{"formula": "film of P42/nmc ZrO2(100) on Fm-3m LiBr(100)", "xc": "r2SCAN+rVV10", "work of separation per unit area [J m⁻²]": 0.663, "minimum atom–atom distance between film and substrate [Å]": 1.90, "interfacial dipole [eV]": -0.626}
{"formula": "film of P4/nmm ThOSe(001) on I41/a SrZnF4(001)", "xc": "r2SCAN+rVV10", "work of separation per unit area [J m⁻²]": 0.84, "minimum atom–atom distance between film and substrate [Å]": 2.68, "interfacial dipole [eV]": 0.70}
{"formula": "film of P63/mmc MoS2(0001) on Pm-3m Rb3AuO(110)", "xc": "r2SCAN+rVV10", "work of separation per unit area [J m⁻²]": 0.384, "minimum atom–atom distance between film and substrate [Å]": 3.25}
{"formula": "film of Fm-3m Rh(110) on Pnnm InS(100)", "xc": "r2SCAN+rVV10", "remark": "this method failed a lab check: work of separation", "work of separation per unit area [J m⁻²]": 2.61}
{"formula": "film of Immm Ti3B4(001) on P-31m Ta2N(10-10)", "xc": "r2SCAN+rVV10", "work of separation per unit area [J m⁻²]": 3.47, "minimum atom–atom distance between film and substrate [Å]": 2.13, "work function of Ti3B4 minus that of Ta2N [eV]": -0.668}
{"formula": "film of R-3c Al2O3(0001) on P3121 AlAsO4(0001), coincidence cell 2", "xc": "r2SCAN+rVV10", "work of separation per unit area [J m⁻²]": 1.82, "minimum atom–atom distance between film and substrate [Å]": 1.74, "interfacial dipole [eV]": -0.685}
{"formula": "film of Amm2 BaTiO3(100) on I-43m Ca4Al6O13(100)", "xc": "r2SCAN+rVV10", "work of separation per unit area [J m⁻²]": 1.61, "minimum atom–atom distance between film and substrate [Å]": 1.81}
{"formula": "I-42d AgGaTe2(110) on I-42d CuAlTe2(110)", "xc": "r2SCAN+rVV10", "work of separation per unit interface area [J m⁻²]": 0.90, "d_min across the interface [Å]": 2.56, "interfacial dipole [eV]": -0.05}
{"formula": "film of Fddd TiSi2(001) on Fm-3m CaO(100)", "xc": "r2SCAN+rVV10", "remark": "this method failed a lab check: work of separation", "work of separation per unit area [J m⁻²]": 0.91}
{"formula": "V(110) on ZrO2(001) (baddeleyite structure)", "xc": "r2SCAN+rVV10", "remark": "this method failed a lab check: a work of adhesion's change between two substrates", "interface separation energy [J m⁻²]": 2.91, "work of adhesion Wad (at most 2γ_metal) [J m⁻²]": 2.91, "contact angle [deg]": 90}
{"formula": "Pm-3m YPt3(110) on Pm-3m FeNi3(110)", "xc": "r2SCAN+rVV10", "work of separation per unit area [J m⁻²]": 4.36, "minimum atom–atom distance between film and substrate [Å]": 2.40, "work function of YPt3 minus that of FeNi3 [eV]": 0.61}
{"formula": "TiAl(101)/B-terminated aluminium diboride-structured AlB2(10−14) stack", "xc": "r2SCAN+rVV10", "remark": "this method failed its lab check", "interface separation energy [J m⁻²]": 3.50, "work of adhesion Wad (at most 2γ_metal) [J m⁻²]": 3.50, "contact angle [deg]": 45}
{"formula": "Pmn21 WTe2(001) on Pm-3n Mo3Ge(111)", "xc": "r2SCAN+rVV10", "work of separation per unit area [J m⁻²]": 1.74, "minimum atom–atom distance between film and substrate [Å]": 2.71, "work function of WTe2 minus that of Mo3Ge [eV]": 0.566}
{"formula": "film of Pbca ZnSb(010) on P-4m2 InGaAs2(100) [zincblende (110)]", "xc": "r2SCAN+rVV10", "work of separation per unit area [J m⁻²]": 0.92, "minimum atom–atom distance between film and substrate [Å]": 2.39, "interfacial dipole [eV]": -0.36}
{"formula": "Fm-3m CaF2(111) on R-3m MgAl2Se4(0001)", "xc": "r2SCAN+rVV10", "work of separation per unit area [J m⁻²]": 0.337, "minimum atom–atom distance between film and substrate [Å]": 3.30, "interfacial dipole [eV]": 0.278}
{"formula": "film of P-3m1 MgBe2N2(10-11) on F-43m CdS(100)", "xc": "r2SCAN+rVV10", "work of separation per unit area [J m⁻²]": 0.658, "minimum atom–atom distance between film and substrate [Å]": 2.35, "interfacial dipole [eV]": -0.737}
{"formula": "film of Fm-3m PbTe(100) on I4/mmm CaO2(001)", "xc": "r2SCAN+rVV10", "work of separation per unit area [J m⁻²]": 0.409, "minimum atom–atom distance between film and substrate [Å]": 3.22, "interfacial dipole [eV]": 0.123}
{"formula": "film of P-3m1 Ge2Sb2Te5(0001) on R3m MoS2(0001)", "xc": "r2SCAN+rVV10", "work of separation per unit area [J m⁻²]": 0.285, "minimum atom–atom distance between film and substrate [Å]": 3.57, "interfacial dipole [eV]": -0.189}
{"formula": "film of Fm-3m CaF2(110) on P212121 BaSiO3(001)", "xc": "r2SCAN+rVV10", "work of separation per unit area [J m⁻²]": 0.98, "minimum atom–atom distance between film and substrate [Å]": 2.26, "interfacial dipole [eV]": -0.06}
{"formula": "film of I-42m Cu2ZnSiTe4(001) on Pbcm CaNb2O4(100)", "xc": "r2SCAN+rVV10", "work of separation per unit area [J m⁻²]": 0.95, "minimum atom–atom distance between film and substrate [Å]": 2.60, "interfacial dipole [eV]": 0.65}
{"formula": "film of R-3 CaSnO3(0001) on P4/nmm LaOF(001), coincidence cell 2", "xc": "r2SCAN+rVV10", "work of separation per unit area [J m⁻²]": 0.735, "minimum atom–atom distance between film and substrate [Å]": 2.19, "interfacial dipole [eV]": -2.51}
{"formula": "film of F-43m ZnS(100) on Cmc21 K2Se3(010)", "xc": "r2SCAN+rVV10", "work of separation per unit area [J m⁻²]": 0.77, "minimum atom–atom distance between film and substrate [Å]": 2.41, "interfacial dipole [eV]": 2.13}
{"formula": "film of Pnma Ca2SiO4(010) on Fm-3m HfO2(110)", "xc": "r2SCAN+rVV10", "work of separation per unit area [J m⁻²]": 1.93, "minimum atom–atom distance between film and substrate [Å]": 2.01, "interfacial dipole [eV]": -0.73}
{"formula": "film of Fm-3m BaO(100) on F-43m AlAs(110)", "xc": "r2SCAN+rVV10", "work of separation per unit area [J m⁻²]": 0.976, "minimum atom–atom distance between film and substrate [Å]": 1.77, "interfacial dipole [eV]": -3.07}
{"formula": "R-3m GeSb2Te4(0001) on I4/mcm KInTe2(100)", "xc": "r2SCAN+rVV10", "work of separation per unit area [J m⁻²]": 0.218, "minimum atom–atom distance between film and substrate [Å]": 3.68, "interfacial dipole [eV]": 0.0126}
{"formula": "Pm-3m TbMg(100) on C2/m Sc2Si2O7(110)", "xc": "r2SCAN+rVV10", "remark": "this method failed a lab check: work of separation", "work of separation per unit area [J m⁻²]": 1.47}
{"formula": "film of F-43m GaP(100) on Cmcm NaAlF4(010)", "xc": "r2SCAN+rVV10", "work of separation per unit area [J m⁻²]": 0.385, "minimum atom–atom distance between film and substrate [Å]": 2.40, "interfacial dipole [eV]": 0.980}
{"formula": "P6/mmm ThIr5(10-10) on Im-3m W(110)", "xc": "r2SCAN+rVV10", "work of separation per unit area [J m⁻²]": 5.44, "minimum atom–atom distance between film and substrate [Å]": 2.54, "work function of ThIr5 minus that of W [eV]": 0.689}
{"formula": "NiAl(110)/BN(0001) (layered boron nitride type) stack", "xc": "r2SCAN+rVV10", "remark": "this method failed its lab check", "interface separation energy [J m⁻²]": 0.34, "work of adhesion Wad (at most 2γ_metal) [J m⁻²]": 0.34, "contact angle [deg]": 146}
{"formula": "P21/c Bi2O3(10-1) on R-3m Ge4As2Te7(0001)", "xc": "r2SCAN+rVV10", "work of separation per unit area [J m⁻²]": 0.25, "minimum atom–atom distance between film and substrate [Å]": 3.18, "interfacial dipole [eV]": -0.22}
{"formula": "Ba(110) on KCl(001) (rock salt structure)", "xc": "r2SCAN+rVV10", "remark": "this method failed a lab check: a work of adhesion's change between two substrates", "interface separation energy [J m⁻²]": 0.24, "work of adhesion Wad (at most 2γ_metal) [J m⁻²]": 0.24, "contact angle [deg]": 114}
{"formula": "Al(111) on YF3(111) (β-YF3 structure)", "xc": "r2SCAN+rVV10", "remark": "this method failed a lab check: a work of adhesion's change between two substrates", "interface separation energy [J m⁻²]": 0.500, "work of adhesion Wad (at most 2γ_metal) [J m⁻²]": 0.505, "contact angle [deg]": 121}